Simulation summary

compound; symmetry; case; functional; remark; result
MgSr2BaSi2O8; No. 164; at 300 K; DFT (r2SCAN); -; "κ_lat (a axis) 2.8 W/mK; LTC along the b-axis 2.8 W/mK; κ_lat (c axis) 3.0 W/mK"
melilite-type MnBa2Si2O7; -; at 600 K; r2SCAN+U; -; "κ_lat (a axis) 1.6 W/mK; LTC along the b-axis 1.6 W/mK; κ_lat (c axis) 1.2 W/mK"
Co2GeS4; No. 227; at 300 K; DFT (r2SCAN); "metallic, and in good metals electrons carry most of the heat; the lattice part leaves out scattering by electrons, so may be too high"; "lattice thermal conductivity 4.8 W/mK; lattice thermal conductivity κ_pure of isotopically pure material 4.8 W/mK; polycrystalline lattice thermal conductivity (100 nm grain size) 3.7 W/mK; lattice thermal diffusivity 2.1 mm²/s; isochoric heat capacity per unit volume 2.28 MJ/(m³ K); Cv-weighted anharmonic phonon linewidth as % of frequency 1.7"
YPb2SbO6; No. 15; at 300 K; DFT (r2SCAN); -; "κ_lat (a axis) 1.4 W/mK; LTC along the b-axis 1.3 W/mK; κ_lat (c axis) 1.5 W/mK"